{"formula": "Sc2GeTe", "sg": "P3m1, trigonal", "case": "P3m1 configuration, 25% heteroatomic pairs", "xc": "MACE-MPA-0 (machine-learned potential)", "total energy with respect to the P63/mmc-ordered phase [meV per atom]": 132.4}